Calculated properties

crystal; symmetry; system; method; result
ZrFe4P2; P42/mnm; -; DFT-PBEsol; "ρ_calc 7.68 g/cc; electronic density of states at the Fermi level N(EF) 0.99 per eV per atom"
Zn2BPN4; I-4; -; r2SCAN+rVV10; net magnetic moment μ 0.00 μ_B/atom
LaScO3 (lanthanum scandium oxide); P-6m2; under 3 GPa; DFT-PBEsol; "lowest ω_opt(Γ) (< 0 if imaginary) 125.0 1/cm; κl,avg (300 K) 11.19 W m⁻¹ K⁻¹; 300 K lattice thermal conductivity (LTC) transverse to the c axis 9.530 W m⁻¹ K⁻¹; c-axis lattice thermal conductivity at 300 K 14.49 W m⁻¹ K⁻¹; lattice thermal conductivity (κxx + κyy + κzz)/3 at 300 K with one isotope per element 11.19 W m⁻¹ K⁻¹"
AlCaSiN3; Cc; -; DFT-r2SCAN; V/N 11.7 A^3/atom